Computed values

1. TiTa₂Mn in P4/mmm, no. 123: SevenNet-l3i5 (machine-learned potential) unit cell volume (4 atoms) 64.96 Å³
2. CsK₂Br₃ in I4/mmm, no. 139: PET-OMat-S (machine-learned potential) unit cell volume 512.6 Å³, number of atoms in the cell 12, volume per atom 42.72 Å³
3. Ca7H12Cl2 in P-6: r²SCAN unit cell volume 274.3 Å³, number of formula units Z 1, volume per atom 13.06 Å³
4. RbSnSb in P3m1, no. 156: GGA-PBEsol unit cell volume (3 atoms) 113.0 Å³